First-principles data

Al1 Br6 Hg2 Na1 (space group P1) by a learned potential, harmonic, at constant volume, on a structure that the potential relaxed and DFT didn't => MLIP harmonic C<sub>V</sub>(298 K) 238 J/(mol K)
As1 Mo1 O9 Si2 (space group Ccc2) by a learned potential, harmonic, at constant volume, on a structure that the potential relaxed and DFT didn't => MLIP harmonic C<sub>V</sub>(298 K) 209 J/(mol K)
sodium tetrafluoroberyllate (Na<sub>2</sub>BeF<sub>4</sub>) (space group C2/c) by a learned potential, harmonic, at constant volume, on a structure that the potential relaxed and DFT didn't => MLIP harmonic C<sub>V</sub>(298 K) 137.9 J/(mol K)
Ir2 S1 Se2 Sn1 (space group Pm), element: Sn by a learned potential, harmonic, at constant volume, on a structure that the potential relaxed and DFT didn't => MLIP harmonic C<sub>V</sub>(298 K) 138.0 J/(mol K)